Computed values

crystal, space group, method, volume of the unit cell (10 atoms) [Å³]
tetragonal Sr2Pt3LiSb4, P-4m2, r²SCAN+SOC, 235.3